formula; space group; case; functional; E_CBM − E_VBM of the bands used (HSE06+SOC) [eV]
scandium indium sulfide (ScIn3S6); I41/amd, #141; temperature: 900, bands: hse06, carriers: holes, doping: 19; r²SCAN's bands fitted to HSE06's (with spin-orbit coupling); 1.81
Ga2 Ge1 Mg1 N4; I-42m, #121; temperature: 300, bands: hse06, carriers: holes, doping: 19; r²SCAN's bands fitted to HSE06's (with spin-orbit coupling); 3.43
Au3 Bi2 Pb1 Pt2 Sc5 Sn2; Imm2, #44; -; r²SCAN's bands fitted to HSE06's (with spin-orbit coupling); 0.29
wurtz-stannite Li2CdSnS4; -; -; r²SCAN's bands fitted to HSE06's (with spin-orbit coupling); 3.05
LiNbO3-type ZnSnO3; R3c, #161; temperature: 300, bands: hse06, carriers: electrons, doping: 19; r²SCAN's bands fitted to HSE06's (with spin-orbit coupling); 3.19